First-principles data

Cs₂BrClF₂ [No. 107] by G₀W₀@r²SCAN, before the exciton -> calculated band gap by G0W0, before the exciton 6.10 eV
Li₂CGe [No. 194] by DFT (PBEsol) -> volume 12.5 Å³/atom
Pa₂C₂O [No. 164] by r2SCAN meta-GGA -> density 11.29 g/cm³, cohesive energy 7.50 eV/atom
marcasite-type FeSe2 [Pnnm], +1% uniaxial strain along [001] by DFT-LDA -> calculated smallest direct gap 0.925 eV
ordered WS₁.₅Se₀.₅ [No. 8], ultrathin sheet, 1L nanosheet by PET-OMAD-S+D3(BJ) (machine-learned potential) -> cleavage energy 0.91 J/m2
Cs₂MnTiBr₆ [No. 123], double counting: following, kelvin: 600 by PBEsol+DMFT at 600 K, paramagnetic -> gap of the paramagnet by DMFT 1.2 eV, paramagnet's largest lasting local moment along one axis by DMFT 4.9 μB, largest instantaneous local moment along one axis by DMFT 4.87 μB
ScHCl2 [C2/m] by r²SCAN+rVV10 -> density 1.99 g/cm³, energy above competing phases 149 meV/atom, cohesive energy 4.05 eV/atom
ilmenite-type LiTaO₃ [No. 148] by r²SCAN+D3(BJ) -> static permittivity 18.2; vs expt.: LiTaO3 (trigonal, R3c): static permittivity = 43 (single crystal)
ZnTlGaO₄ [No. 160], uniaxial [11-20] strain of -1% by DFT (PBE) -> mean electron mass 0.11 m_e
Tl₄SnSe₂S₂ [No. 2] by HSE06 hybrid DFT -> calculated least direct gap 1.94 eV
LaHfSbO6 [P-6c2] by r2SCAN meta-GGA -> net moment 0.00 μB/atom
ZnNiTe [No. 216] by HSE06 hybrid DFT -> calculated band gap 0.00 eV
KF [No. 225], under 15 GPa pressure by DFT (PBE) -> bulk modulus 94 GPa; vs expt.: KF (rock salt, Fm-3m) at ambient pressure: bulk modulus = 30.28 GPa (295 K, isothermal, from single-crystal constants, ultrasonic pulse)
zinc-blende CdS [No. 216] by PBEsol on HSE06 bands+SOC -> electron mobility at 300 K (mean over directions) 384.8 cm²/(V s), hole mobility at 300 K (mean over directions) 29.23 cm²/(V s); vs expt.: electron mobility = 20 cm²/(V s) (sphalerite); CdS (wurtzite, P63mc): hole mobility = 50 cm²/(V s) (300 K)
KNaNb₂N₄ [No. 82] by HSE06 hybrid DFT -> net moment 0.00 μB/atom
ordered Zr₀.₂₅Ti₀.₇₅O₂ [No. 156] by HSEsol -> calculated smallest direct gap 4.888 eV